Crystal & Symmetry & Case & Method & Yellowness b* & Chroma C* & Share of sunlight that a flat surface absorbs [%] & Transmittance of daylight through a film 10 nm thick [%] & Width of the hyperbolic range of photon energy [eV] & Contrast of the reflectance between polarisations at 633 nm [points] \\
\hline
Fe13Ge2 & C2/m & wavelength: 633, thickness: 10 & r2SCAN meta-GGA & 5 & 5 & 38 & 26 & 0.00 & 1 \\